DFT results

Calculations on Ir1 Rh1 Y4 (C2/c) with r²SCAN yield a unit cell volume of 605.5 Å³ and a number of atoms in the cell of 24.

With GGA-PBEsol, we obtain for C2 Zr3 (P-3m1) a unit cell volume (5 atoms) of 76.42 Å³ and a volume per atom of 15.28 Å³.

Calculations on La3 Mg2 Sn1 (Cmmm) with BEEF-vdW yield a unit cell volume of 375.0 Å³ and a number of formula units Z of 2.

With r²SCAN, we obtain for Ba1 Mg2 P2 (I4/mmm) a unit cell volume (10 atoms) of 241.3 Å³ and a volume per atom of 24.13 Å³.

Calculations on Ce1 Cu2 Si2 (I4/mmm) with LDA yield a unit cell volume (Z = 2) of 153.9 Å³ and a volume per atom of 15.39 Å³.

With r²SCAN, we obtain for Mn5Ga6 (Immm) (remark: doubtful) a unit cell volume of 320.6 Å³ and a number of formula units Z of 2.

With PET-MAD-S 1.6 (machine-learned potential), we obtain for Mo1 O6 W1 (Amm2) a unit cell volume (16 atoms) of 226.0 Å³.

With LDA, we obtain for rock-salt NbC (Fm-3m) a unit cell volume (8 atoms) of 87.12 Å³.